First-principles data

formula & symmetry & functional & result \\
\hline
In2Al5GaP6Sb2 & Cm & PET-OMAD-S (machine-learned potential) & unit cell volume 755.0 Å³; number of atoms in the cell 32 \\
GaAlS3 & P-3m1 & r²SCAN+D4 & cell volume (Z = 2) 202.5 Å³; volume per atom 20.25 Å³ \\
LiNaPb2Br5Cl & P1 & HSE06 & volume of the conventional unit cell 313.4 Å³; number of formula units Z 1; volume per atom 31.34 Å³ \\
Ga8P7Sb & I-42m & GFN1-xTB (tight binding) & volume of the conventional unit cell 742.0 Å³; number of formula units Z 2 \\
C15 yttrium dialuminide & - & PET-OMat-S (machine-learned potential) & unit-cell volume 488.7 Å³; number of formula units Z 8; volume per atom 20.36 Å³ \\
Th2Au2In & P4/mbm & r2SCAN & volume of the conventional unit cell (10 atoms) 256.9 Å³ \\
CsRbPb2I6 & Fm-3m & r²SCAN+rVV10 & volume of the unit cell 1969 Å³; number of atoms in the cell 40; volume per atom 49.23 Å³ \\
BeZnCd4S6 & Cm & MS0 & unit cell volume (24 atoms) 533.8 Å³ \\
Sr2SnSe5 & P2_12_12 & PBEsol & volume of the conventional unit cell (Z = 8) 1681 Å³; volume per atom 26.27 Å³ \\
HfCu2Si2 & I4/mmm & r2SCAN & conventional cell volume 140.2 Å³; number of formula units Z 2 \\
Ti5TaO10 & Amm2 & PBEsol & cell volume (Z = 2) 368.4 Å³ \\
RuAgBi2O6 & R3 & PBEsol & unit cell volume (hexagonal axes, Z = 3) 414.1 Å³ \\